DFT results

MgFe2O4 (magnesium ferrite) in Imma by vdW-DF3-opt2 -> volume of the unit cell 288.7 Å³, number of formula units Z 4, volume per atom 10.31 Å³
As2O3 (arsenic trioxide) in Pc by r2SCAN+D4 -> conventional cell volume (10 atoms) 175.1 Å³